Simulation summary

| Crystal | Space group | Method | Remark | Magnetic moment [μB/formula unit] |
|---|---|---|---|---|
| CaLaCo2H6 | Fm-3m | r2SCAN | - | 0.00 |
| GaCr2TaO8 | Cmmm | r2SCAN | - | 4.00 |
| Sc2GaS4 | C2/m | r2SCAN | - | 0.00 |
| Be2S3Zn | P21, no. 4 | r²SCAN+rVV10 | - | 0.00 |
| GaIn7S8 | Pm, no. 6 | r²SCAN+rVV10 | - | 0.00 |
| B4Ga2Mo3 | Immm, no. 71 | r2SCAN | - | 0.00 |
| HfNNb | P4/nmm, no. 129 | r2SCAN | - | 0.00 |
| CaClMnO2 | C2/m, no. 12 | r2SCAN | - | 0.00 |
| Ir4Ge5 | P-4c2 | PBEsol | - | 0.00 |
| Ge7O32OsZr8 | I-4, no. 82 | r2SCAN | - | 0.00 |
| Ti3Hg4B4 | P-3m1 | r²SCAN+rVV10 | - | 0.00 |
| Cr3Cu2S8Sb | R-3m, no. 166 | r2SCAN | - | 0.00 |
| B2CaO6Ti | R-3, no. 148 | r2SCAN | - | 0.00 |
| Co7Eu3Ga6Ni2 | Amm2, no. 38 | PBE+U | another spin order may be lower | 16.07 |
| Pb8MnFe2F24 | P21/c | r²SCAN+U | - | 5.00 |
| CdO3Pt | Cmcm, no. 63 | r2SCAN | - | 0.00 |
| Li2O3V | Cmcm, no. 63 | r²SCAN+U | the magnetic order is undecided | 0.00 |
| BiCaIO2 | Amm2, no. 38 | r²SCAN+rVV10 | - | 0.00 |
| H6NiO3F3 | R3m | HLE17 | another spin order may be lower | 1.00 |
| InNi9Sn2 | P4/mmm, no. 123 | r2SCAN | - | 1.34 |
| orthorhombic Ba2O4Si | Pnma, no. 62 | r2SCAN | - | 0.00 |
| NaRb3Sn4 | Cmcm, no. 63 | PBE | - | 0.00 |
| In3Mg3NdPt3 | P-6m2, no. 187 | r2SCAN | 4f moments left out | 0.00 |
| BaHf2O6Pb | R3m, no. 160 | PBE | - | 0.00 |